First-principles data

Within DFT-r2SCAN, Ru2VSi in Fm-3m is found to have a calculated band gap of 0.00 eV. Within DFT-r2SCAN, Ru-99 Mossbauer data on FeNi14Ru in Amm2 is found to have an isomer shift against Ru metal (Ru) of 0.03 mm/s, a quadrupole coupling (Ru) of -0.19 mm/s, a field gradient Vzz (Ru) of -2.45 ×10²¹ V/m² and a field gradient's asymmetry (Ru) of 0.12.